First-principles data

* Pt₆Rh₂CoSc₃ (space group C2/m): PBEsol+DMFT electronic specific-heat coefficient γ 53.60 mJ/(mol K²)
* Au₇Pt₂ (space group P6̄2m): r2SCAN meta-GGA energy above the hull (EAH) 68 meV/atom, cohesive energy Ec 3.86 eV atom⁻¹, electronic DOS g(EF) 0.36 per eV per atom, unrenormalised electronic heat capacity coefficient 7.65 mJ/(mol K²), ρ 19.01 g/cm³, DFT+SOC formation energy 0.067 eV atom⁻¹